Simulation summary

PBEsol predicts that Si: the Si(001) surface with 1 C, 2 Cl and 1 Si added, structure bc866a has a total energy change from the initial state of -0.09 eV.
PBEsol predicts that Cu: the Cu(111) surface with 2 C and 3 O added, structure 8f0069 has a total energy change from the initial state of -0.64 eV.
PBEsol predicts that GaN: the GaN(10−10) surface with 1 Ga and 4 H added, structure 226ca0 has a total energy change from the initial state of -0.85 eV.
PBEsol gives HfO2: polar orthorhombic HfO2 with 2 H added, in charge state +2, structure 91e0e6 a total energy change from the initial state of -0.64 eV.
PBEsol predicts that MoS2: monolayer MoS2 with 2 C and 2 H added, and 2 S removed, structure 7280d9 has a total energy change from the initial state of 0.51 eV.
PBEsol gives Al2O3: α-Al2O3 with 2 C, 1 O and 1 Si added, and 3 Al removed, in charge state +1, structure 4a201a a total energy change from the initial state of -0.15 eV.
PBEsol predicts that BN: monolayer hexagonal BN with 3 C added and 2 N removed, structure 2b9934 has a total energy change from the initial state of -5.15 eV.